First-principles data

We ran r2SCAN meta-GGA on GaYZr [I4/mmm] and found that its Y-site V_zz is -2.05 ×10²¹ V/m², its η_Q(Y) is 0.00, its Zr-site V_zz is 9.50 ×10²¹ V/m², its η_Q(Zr) is 0.67, its modulus of the zirconium nuclear quadrupole coupling e²Qq/h is 40.4 MHz and its highest nuclear quadrupole resonance frequency of zirconium is 11.3 MHz.
When Au5Ca6Pd [Cmmm] is calculated with r2SCAN meta-GGA, the average Ca Bader charge is 1.38 e, the average Pd Bader charge is -1.32 e and the average Au Bader charge is -1.39 e.
We ran TM on SSe3Sr4 [P4/mmm] (remark: doubtful) and found that its electron band mass is 0.39 m_e.
When Ba4PbS5 [I4] is calculated with HSE06 hybrid DFT, the computed smallest direct gap is 3.31 eV, the computed E_g^SOC is 3.00 eV and the computed lowest direct bandgap including spin-orbit interaction is 3.00 eV.
When Ni2Sc2O7 [Fd-3m] is calculated with r2SCAN+U, the electron band mass is 0.98 m_e.
When AlPt6Zn [P4/mmm] is calculated with r2SCAN meta-GGA, the average volume of platinum atoms by Bader partitioning is 17.2 Å^3, the average volume of zinc atoms by Bader partitioning is 9.8 Å^3 and the average volume of aluminum atoms by Bader partitioning is 4.9 Å^3.
We ran r2SCAN meta-GGA on La2YMg2 [Cmmm] and found that its Mg-site V_zz is 0.22 ×10²¹ V/m², its η_Q(Mg) is 0.12, its modulus of the magnesium nuclear quadrupole coupling e²Qq/h is 1.06 MHz and its highest nuclear quadrupole resonance frequency of magnesium is 0.317 MHz.
When Cu3Mg(OH)6Cl2 [P-3m1] is calculated with vdW-DF2, the ΔE_f is -1.2 eV per atom.
When Sr2Cu4Al5 [Fmmm] is calculated with r2SCAN meta-GGA, the average volume of strontium atoms by Bader partitioning is 18.9 Å^3, the average volume of copper atoms by Bader partitioning is 24.0 Å^3 and the average volume of aluminum atoms by Bader partitioning is 15.1 Å^3.
When O substituting for N (site 1 of 2) in Zr3CN2 [P-6m2] (1 in 12) is calculated with HSE06 hybrid DFT, the ΔE_sub is -1.9 eV.
We ran r2SCAN+rVV10 with HSE06 band edges on substitutional O on the Se site (O_Se) in B1 BaSe and found that its ZPL position for electron capture by a center of charge +1 is 2.63 eV, its Franck–Condon relaxation energy on electron trapping by the +1 charge state is 0.63 eV, its mean phonon energy of the q → q − 1 electron-capture transition with q = +1 is 14 meV, its Huang–Rhys factor S (lower bound, electron capture, q = +1) is 45.0, its classical ΔE_b for nonradiative electron capture at charge +1 is 1.58 eV and its luminescence band maximum for radiative capture of an electron by the defect with charge +1 is 2.00 eV.
When Fe4GeO8 [C2/m] is calculated with r2SCAN+U, the stiffness coefficient c46 is 2.2 GPa.